DFT results

When a random alloy of Pb0.733La0.267Se (space group Fm-3m) is calculated with r2SCAN+rVV10 (remark: The cell didn't keep the structure that is given, since its atoms moved up to 0.9 Å from their sites and it was strained by 5%, so its values are those of a distorted form), the avg. interatomic distance for bonded Pb–Se pairs is 3.18 Å and the avg. interatomic distance for bonded La–Se pairs is 3.03 Å.